We ran WC on fluorite-type CoSi2 (Fm-3m) and found that its volume of the unit cell is 151.6 Å³ and its number of formula units Z is 4.

When InN is calculated with revTPSS, the volume of the unit cell (Z = 2) is 63.55 Å³.

We ran r2SCAN+rVV10 on Rb2MgCrCl6 (Cmmm) and found that its volume of the unit cell (Z = 2) is 492.6 Å³ and its volume per atom is 24.63 Å³.

We ran GGA-PBEsol on InPd8Sn2 (C2/m, No. 12) and found that its volume of the unit cell is 352.3 Å³, its number of formula units Z is 2 and its volume per atom is 16.01 Å³.

When Al3W (I4/mmm, No. 139) is calculated with HSEsol, the volume of the unit cell (8 atoms) is 117.5 Å³ and the volume per atom is 14.68 Å³.

When AgAuPd16 (C2/m, No. 12) is calculated with EAM (force field), the volume of the unit cell is 538.0 Å³ and the number of formula units Z is 2.

We ran HSE12s on C4Ti5Zr (P3m1, No. 156) and found that its volume of the unit cell is 126.4 Å³ and its number of formula units Z is 1.

We ran PW91 on CoGe2Si2Ti (R3m, No. 160) and found that its volume of the unit cell (hexagonal axes) is 286.9 Å³, its number of formula units Z is 3 and its volume per atom is 15.94 Å³.

When AsCa3Ge (Pm-3m, No. 221) is calculated with r²SCAN, the volume of the unit cell (5 atoms) is 163.7 Å³.

We ran r2SCAN+rVV10 on As2Ba2Cd2S (R-3m, No. 166) and found that its volume of the unit cell (hexagonal axes) is 604.0 Å³ and its number of formula units Z is 3.

When AsSbSn2Te2 (P3m1, No. 156) is calculated with r2SCAN+rVV10, the volume of the unit cell (Z = 1) is 178.4 Å³ and the volume per atom is 29.73 Å³.

We ran GGA-PBEsol on Y3FeSn (Pm-3m) and found that its volume of the unit cell is 127.0 Å³, its number of atoms in the cell is 5 and its volume per atom is 25.40 Å³.